DFT results

Formula  Space group  System  Theory  Remark  Result
C8H18N8O4S2  P21/c  -  r2SCAN+rVV10  -  energy above hull 70 meV/atom; cohesive energy 4.41 eV/atom; density 1.59 g/cm³
tetragonal U2Co2Al  P4/mbm  -  r2SCAN  -  volume 17 Å³/atom
HgZnS2  Pmc21  -  r2SCAN  -  rms displacement along one axis at 0 K (Hg) 0.045 Å; rms displacement along one axis at 0 K (Zn) 0.050 Å; rms displacement along one axis at 0 K (S) 0.052 Å
cubic FeNi7  Fm-3m  -  r2SCAN+SOC  -  orbital moments (spins along a, Fe) 0.046 μB
tetragonal TiCuGa2(111) slab  P4/mmm  top layer TiCuGa2, then TiCuGa2  r2SCAN  -  surface energy 1.7 J/m2
orthorhombic Ti3Ta2Mn3  Immm  -  r2SCAN  -  colour CIELAB (L*) 76; colour CIELAB (a*) 2; colour CIELAB (b*) 4; colour CIELAB (C*) 4
tetragonal CrSnMoO6  P42nm  at 600 kelvin  r2SCAN+U  -  lattice thermal conductivity (a) 9.8 W/(m K); lattice thermal conductivity (b) 9.8 W/(m K); lattice thermal conductivity (c) 11 W/(m K)
tetragonal LaRu2GeP(103) slab  I4mm  top layer Ru, then P  r2SCAN  -  work function 3.8 eV
monoclinic Sr2Bi2O2Se3  C2/m  O on the Se site, on the 4i (0.37, 0, 0.29) site  r2SCAN with HSE06 band edges  further charges may be stable  zero phonon line (hole capture at charge -2) 1.10 eV; relaxation energy (hole capture at charge -2) 0.52 eV; mean phonon energy (hole capture at charge -2) 23 meV; lower bound on the Huang Rhys factor (hole capture at charge -2) 23.0; classical barrier to nonradiative capture (hole capture at charge -2) 0.16 eV; emission peak if radiative (hole capture at charge -2) 0.58 eV
rhombohedral V3Cr4  R-3  +1% [0001] uniaxial strain  PBEsol  -  volume 12 Å³/atom
triclinic Mn2FeGaO6  P1  at 600 kelvin  r2SCAN+U  -  cubic forces at classical thermal displacements percent of harmonic 22; four phonon percent of heat carrying phonons scattering 13; tunnelling percent of conductivity 21
cubic Tm3Ni6Al2  Im-3m  -  r2SCAN  -  field gradient Vzz (Ni) -3.18 ×10²¹ V/m²; field gradient's asymmetry (Ni) 0.15; quadrupole coupling size (Ni) 12.4 MHz; highest NQR line (Ni) 6.24 MHz; field gradient Vzz (Al) 2.28 ×10²¹ V/m²; field gradient's asymmetry (Al) 0.00
brannerite-type MgV2O6  -  -  r2SCAN+rVV10  -  mean Bader basin volume (Mg) 4.7 Å³; mean Bader basin volume (V) 7.4 Å³; mean Bader basin volume (O) 15.2 Å³
Fd-3m Si(111) on Pa-3 MgSe2(100)  -  -  r2SCAN+rVV10  -  work of separation 1.43 J/m²; shortest distance across 2.27 Å; interface dipole 0.689 eV
monoclinic Mn5Co2  C2/c  -  MACE-MPA-0 (machine-learned potential)  -  bulk modulus 191 GPa
monoclinic MgTi3Se6  P21/m  -  r2SCAN+rVV10  -  mean Bader charge (Mg) 1.68 e; mean Bader charge (Ti) 1.62 e; mean Bader charge (Se) -1.09 e